Simulation summary

PET-OMAD-S (machine-learned potential) gives Pt6ZnSn (Fm-3m) an α_V/3 (300 K) of 12.45 ppm/K, a thermodynamic Grüneisen parameter γ_th at room temperature of 3.160, an isobaric heat capacity at room temperature of 200.40 J/(mol K) and an entropy at 298.15 K of 325.12 J/(mol K). PBEsol gives B3P2N (Imm2, no. 44) an α_V/3 (300 K) of 3.492 ppm/K, a thermodynamic Grüneisen parameter γ_th at room temperature of 0.917, an isobaric heat capacity at room temperature of 81.42 J/(mol K) and an entropy at 298.15 K of 50.610 J/(mol K). a learned potential, harmonic, at constant volume, on a structure that the potential relaxed and DFT didn't predicts that RhKTe2 (P-3m1, no. 164) (element: Te) has a harmonic vibrational heat capacity at T = 298 K using a machine-learning force field (MLFF) of 96.0 J/(mol K). r2SCAN, harmonic, at constant volume gives Sn7Hg (P6/mmm, no. 191) a C_V(298 K) from r2SCAN harmonic phonons of 196.8 J/(mol K).